DFT results

1. AlSm2Ge6 [C2/m]: r²SCAN ΔE_hull 29 meV per atom, density of states at the Fermi level 0.24 per eV per atom, unenhanced Sommerfeld coefficient γ 5.13 mJ/(mol K²), density 6.80 g/cm3